DFT results

Cu2In2O5 (Pna21) was studied in DFT (r2SCAN), where its shear modulus equals 58.1 GPa, its Young's modulus equals 154 GPa, its Poisson ratio equals 0.32, its density equals 6.77 g/cm³, its hydrostatic bulk modulus equals 144 GPa and its universal anisotropy index equals 0.58.